DFT results

formula & symmetry & case & method & remark & result \\
\hline
tetragonal MnCuN & P4/nmm & at 12 GPa & DFT (PBEsol) & without LO-TO splitting & highest optical phonon frequency at Γ 554 cm-1 \\
β-Si$_3$N$_4$ & - & O in an interstitial position paired with a C dopant on a N site & DFT (r2SCAN) & - & binding energy E$_b$ for $\mathrm{C_{N}}^{+}$ + $\mathrm{O_{i}}^{+}$ ⇌ ($\mathrm{C_{N}}$–$\mathrm{O_{i}}$)$^{2+}$ (isolated defects minus complex) 2.59 eV; binding energy E$_b$ for $\mathrm{C_{N}}^{+}$ + $\mathrm{O_{i}}^{0}$ ⇌ ($\mathrm{C_{N}}$–$\mathrm{O_{i}}$)$^{+}$ (isolated defects minus complex) 2.10 eV; binding energy E$_b$ for $\mathrm{C_{N}}^{0}$ + $\mathrm{O_{i}}^{0}$ ⇌ ($\mathrm{C_{N}}$–$\mathrm{O_{i}}$)$^{0}$ (isolated defects minus complex) 1.83 eV; binding energy E$_b$ for $\mathrm{C_{N}}^{-}$ + $\mathrm{O_{i}}^{0}$ ⇌ ($\mathrm{C_{N}}$–$\mathrm{O_{i}}$)$^{-}$ (isolated defects minus complex) 2.49 eV \\
NiFe & P63/mmc & - & PBEsol+DMFT & - & largest long-lived d-shell local moment in the paramagnetic state 1.774 μ_B; maximum equal-time d-shell moment 2.364 μ_B \\
cubic PbS(110) with a tetragonal MnF$_2$(100) overlayer & - & - & r2SCAN+rVV10 & - & work of separation 0.45 J m-2; shortest nearest-neighbor distance across the interface 2.35 Å; dipole potential step across the interface 1.28 eV \\
FeRh2 & P-3m1 & - & hybrid DFT (HSE06) & - & calculated bandgap 0.00 eV \\
zinc-blende ZnS & F-43m & vacancy of Zn next to interstitial H & hybrid DFT (HSE06) & the host may rearrange around v_Zn–H_i(+1); the host may rearrange around v_Zn(+1) & binding energy E$_b$ for Fermi energy at the valence band edge (isolated defects minus complex) 1.32 eV \\
MgCdZn2Te4 & I-42m & - & r2SCAN+rVV10 and r2SCAN & - & frequency of the most intense IR-active phonon 168 cm-1; I$_{IR}$ of the strongest band 365 km/mol; ΣI_IR 1333 km/mol; highest polar longitudinal optical phonon frequency 286 cm-1 \\
orthorhombic Ta$_3$MoTc$_3$ & Cmmm & - & DFT (r2SCAN) & - & r2SCAN resistivity of a square wire of width 8 nm at 300 K 19.0 uOhm cm \\
cubic Cs$_2$Ba$_2$(CO$_3$)$_3$ & I2$_1$3 & - & DFT (r2SCAN) & - & E_above_hull 0.0 meV atom⁻¹; cohesive energy 5.60 eV per atom; mass per unit volume 4.30 g/cm³ \\
tetragonal CsTlRuO$_4$ & I$\bar{4}$ & - & r2SCAN+rVV10 & - & E_above_hull 177 meV atom⁻¹; cohesive energy 4.13 eV per atom; mass per unit volume 4.31 g/cm³; E$_{form}$ (SOC) -1.076 eV per atom \\
orthorhombic ordered Hg$_{0.5}$Cd$_{0.5}$Te & Pmn2$_1$ & - & r2SCAN+rVV10 & - & m*$_{DOS}$ (electrons) 0.037 m_e; conduction-band effective DOS at 300 K 1.8e+17 per cm³; energy of the next conduction band above the lowest one 0.88 eV; effective mass (holes) 0.68 m_e; valence-band density-of-states effective mass 0.87 m_e; N$_V$ (300 K) 2e+19 per cm³ \\
SrScRuO6 & P312 & - & DFT (r2SCAN) & - & unscreened Drude ħω_p 0.28 eV; lowest volume plasmon energy E$_p$ 8.52 eV; solar-weighted absorptance of an optically thick sample 70 %; luminous transmittance T$_{lum}$ for a 10 nm thin film 47 %; spectral width of the hyperbolic regime 0.19 eV; mean interband ε″ (800–2500 nm) 2.6 \\
rhombohedral HgSb$_2$S & R3m & - & rev-vdW-DF2 & - & V/N 30.1 Å³ per atom \\
Mg5Si2O8F2 & P21/c & - & DFT (r2SCAN) & - & ∂E$_g$/∂p 58.2 meV/GPa; calculated volume deformation potential of the band gap a$_V$ -7.23 eV; calculated hydrostatic deformation potential of the lowest direct gap (dE/d ln V) -7.23 eV; bulk modulus of elasticity 124 GPa \\
Y2(CO3)3 & I213 & F on O's site, site 12b at 0.48 0 0.25, in the growth that favours it most & r2SCAN with HSE06 band edges & further charges may be stable & E$_{form}$ at the VBM (q = +1) -1.48 eV; E$_{form}$ at the VBM (q = 0) 3.06 eV; E$_{form}$ at the VBM (q = -1) 7.04 eV \\
BaCu2Se2 & I4/mmm & - & DFT (r2SCAN) & - & hole effective mass m$_h$* in the (001) plane 1.4 m_e; c-axis hole effective mass 1.3 m_e \\
hexagonal Ba$_2$Sr$_3$InGa$_5$ & P$\bar{6}$m2 & - & DFT (r2SCAN) & - & Re ε$_r$ at 633 nm wavelength 0.85; imaginary part of the dielectric function at 633 nm 15 \\
monoclinic Ag$_2$Cr$_2$AsS$_6$ & C2/m & - & DFT (r2SCAN) & without LO-TO splitting & highest optical phonon frequency at Γ 390 cm-1 \\
PtPdTe3S & P3m1 & - & r2SCAN+D3(BJ) & - & min. optical phonon freq. at Γ (imag. as negative) 40.42 cm-1 \\
orthorhombic CaSiO$_3$ & Cmcm & - & DFT (PBEsol) & - & electron band mass 0.69 m_e \\
hexagonal SrP & P$\bar{6}$2m & n-type conduction & HSE06 + SOC & - & S at carrier concentration 1e+18 cm⁻³ and T = 900 K -593 μV/K; S at carrier concentration 1e+19 cm⁻³ and T = 900 K -401 μV/K; S at carrier concentration 1e+20 cm⁻³ and T = 900 K -227 μV/K; S at carrier concentration 1e+21 cm⁻³ and T = 900 K -125 μV/K \\
amorphous Al$_{50}$N$_{50}$ & - & B in an interstitial position, arithmetic mean over sites & hybrid DFT (HSE06) & this method missed its lab check in oxides; a learned potential made the glass; often inside a band & vertical defect level above E$_v$, charge state +1 to +2 0.01 eV; unrelaxed charge transition level, energy below E$_{CBM}$, +1 → +2 in the +1 geometry 3.51 eV \\
trigonal K$_2$ThP$_2$ & P$\bar{3}$m1 & - & r2SCAN+rVV10 & - & V/N 29.4 Å³ per atom \\
YRh2GaSi & P4/nmm & (100) surface, 6.1 Å film & HISS & - & calculated bandgap 0.00 eV \\
PdSbS & Pca21 & - & DFT (r2SCAN) & - & imaginary dielectric function ε$_2$ (interband only) at 0.5 eV 39; imaginary dielectric function ε$_2$ (interband only) at 0.75 eV 29; imaginary dielectric function ε$_2$ (interband only) at 1 eV 14; imaginary dielectric function ε$_2$ (interband only) at 1.25 eV 14; imaginary dielectric function ε$_2$ (interband only) at 1.5 eV 16; imaginary dielectric function ε$_2$ (interband only) at 2 eV 18 \\
inverse trirutile Cr$_2$TeO$_6$ & - & absolute temperature 300 K & r2SCAN+U & - & intragrain lattice thermal conductivity along a for a grain size of 100 nm 18 W/m-K; κ$_L$ ∥ b (within one 100 nm grain) 18 W/m-K; c-axis κ$_{ph}$ within one 100 nm crystallite 21 W/m-K \\
R-3 Y6WO12(10-11) on I41/a SrAu2O4(110) & - & - & r2SCAN+rVV10 & - & work of separation 2.69 J m-2; shortest nearest-neighbor distance across the interface 2.01 Å; dipole potential step across the interface -3.00 eV \\
tetragonal Cs$_3$Tl$_2$I$_2$Br$_5$ & I4/mmm & - & r2SCAN+rVV10 & - & N(E$_F$) 0.22 per eV per atom \\
orthorhombic CdIn$_2$Cl$_4$ & Pbam & - & r2SCAN+rVV10 & - & E_above_hull 10 meV atom⁻¹; cohesive energy 2.88 eV per atom; mass per unit volume 4.16 g/cm³ \\
tetragonal AgTe$_3$ & I4/mmm & - & r2SCAN+rVV10 & - & volume-specific absorption cross-section σ$_{abs}$/V of a small sphere in H₂O (400–700 nm) 17 μm²/μm³; volume-specific absorption cross-section σ$_{abs}$/V of a small sphere in H₂O (700–1350 nm) 1.8 μm²/μm³ \\
orthorhombic FePd$_3$O$_6$ & Cmmm & - & r2SCAN+U & - & ∂E$_g$/∂p 0.9 meV/GPa; calculated volume deformation potential of the band gap a$_V$ -0.18 eV; calculated hydrostatic deformation potential of the lowest direct gap (dE/d ln V) -0.18 eV; slope of ln(magnetic moment) vs. ln(volume) 0.05; bulk modulus of elasticity 201 GPa \\
trigonal CsNiSbCl$_6$ & P312 & - & r2SCAN+U+rVV10 & - & net magnetization 0.22 μ_B/atom \\